Computed values

crystal  symmetry  functional  result
trigonal CaMg₂InN₃ (calcium magnesium indium nitride)  P3m1, trigonal  r²SCAN  unit cell volume (Z = 2) 192.6 Å³; volume per atom 13.76 Å³
orthorhombic La₂AgCu intermetallic  Amm2, orthorhombic  r2SCAN+rVV10  volume of the unit cell 211.3 Å³; number of atoms in the cell 8; volume per atom 26.41 Å³
In(SeO3)(OH)  P-1  HSE06  conventional cell volume (Z = 4) 371.3 Å³
monoclinic PrGaSe₂ (praseodymium gallium selenide)  Pm, monoclinic  PBEsol  volume of the conventional unit cell (Z = 1) 90.66 Å³
Ti2PbSnO6  Pmm2  PBEsol  unit cell volume 192.9 Å³; number of formula units Z 1
tetragonal Sr₄CoAu intermetallic  P4/mmm, tetragonal  HSE06  cell volume V 238.5 Å³; number of atoms in the cell 6; volume per atom 39.76 Å³
hexagonal EuAuSb (europium gold antimonide)  P6₃/mmc, hexagonal  HSEsol  cell volume (Z = 2) 158.6 Å³
TaGeSi  I4mm  PBE  conventional cell volume 93.67 Å³; number of formula units Z 2
orthorhombic TiMnGa₂ intermetallic  Cmmm, orthorhombic  PBEsol  unit cell volume 224.7 Å³; number of formula units Z 4; volume per atom 14.04 Å³
monoclinic MnBO₃  C2/c, monoclinic  r²SCAN  cell volume 180.8 Å³; number of formula units Z 4; volume per atom 9.040 Å³
trigonal TaZr₂SiC₄  P3m1, trigonal  HSE06  unit cell volume 113.6 Å³; number of formula units Z 1
monoclinic Hf₂CoSb (hafnium cobalt antimonide)  P2₁/m, monoclinic  PET-OMat-S (machine-learned potential)  cell volume (8 atoms) 156.0 Å³
tetragonal Ba₂Pt₄AgZn₃ intermetallic  P-4m2, tetragonal  r²SCAN  volume of the conventional unit cell 209.5 Å³; number of formula units Z 1
β-manganese monoboride  -  HSEsol  volume of the conventional unit cell 71.36 Å³; number of atoms in the cell 8; volume per atom 8.920 Å³
trigonal LiInAs (lithium indium arsenide)  P-3m1, trigonal  PET-OMat-S (machine-learned potential)  volume of the unit cell 141.4 Å³; number of formula units Z 2
Tl3VS4  I-43m  revPBE  unit-cell volume (16 atoms) 482.6 Å³; volume per atom 30.16 Å³
monoclinic Ni₃In₂Bi₂ intermetallic  C2/m, monoclinic  PBEsol  volume of the unit cell 265.6 Å³; number of atoms in the cell 14; volume per atom 18.97 Å³
trigonal Mo₂TaSi₂C₅  P3m1, trigonal  r²SCAN  conventional cell volume (Z = 1) 120.9 Å³
orthorhombic Ge₃Sn₂C₃  Fmm2, orthorhombic  r²SCAN  volume of the unit cell (32 atoms) 525.9 Å³
tetragonal GaIn₂P₂As  I-4m2, tetragonal  BEEF-vdW  unit cell volume (12 atoms) 309.3 Å³
CaSn3Se4  Pm-3m  r²SCAN  unit cell volume 216.5 Å³; number of atoms in the cell 8
monoclinic TiTaNb₃ intermetallic  C2/m, monoclinic  r²SCAN  cell volume 356.6 Å³; number of formula units Z 4
rhombohedral LiDySe₂ (lithium dysprosium selenide)  R-3m, rhombohedral  r²SCAN  unit-cell volume (hexagonal axes) 277.2 Å³; number of formula units Z 3
monoclinic SnSi₃ (tin silicide)  Cm, monoclinic  HSE06  volume of the unit cell 608.3 Å³; number of formula units Z 6